Computed values

- Fe₈IrMo₃ [P3m1]: DFT (r2SCAN) Ir spin moment magnitude (with SOC) 0.39 μB, net spin magnetic moment including spin–orbit interaction 20.40 μB per formula unit
- VW4O12 [Fmmm]: r²SCAN+U V spin moment magnitude (with SOC) 1.83 μB
- Ca2FeIrO6 [C2/m]: r²SCAN+U Fe spin moment magnitude (with SOC) 3.95 μB, Ir spin moment magnitude (with SOC) 0.81 μB, O spin moment magnitude (with SOC) 0.21 μB, net spin magnetic moment including spin–orbit interaction 6.74 μB per formula unit
- Br₃ClPu₂ [C2/m]: r²SCAN+rVV10 Pu spin moment magnitude (with SOC) 5.24 μB, net spin magnetic moment including spin–orbit interaction 11.73 μB per formula unit
- BiGe₂La₅ [I4/mcm]: DFT (r2SCAN) La spin moment magnitude (with SOC) 0.27 μB, net spin magnetic moment including spin–orbit interaction 3.75 μB per formula unit
- AcLa₂O₈Pu [P2/m]: DFT (r2SCAN) Pu spin moment magnitude (with SOC) 1.03 μB, net spin magnetic moment including spin–orbit interaction 0.94 μB per formula unit
- FePt₂Ta [P4/mmm]: DFT (r2SCAN) Ta spin moment magnitude (with SOC) 0.26 μB, Fe spin moment magnitude (with SOC) 2.68 μB
- Ir₂MnV [P4/mmm]: DFT (r2SCAN) V spin moment magnitude (with SOC) 1.09 μB, Mn spin moment magnitude (with SOC) 3.15 μB, net spin magnetic moment including spin–orbit interaction 1.89 μB per formula unit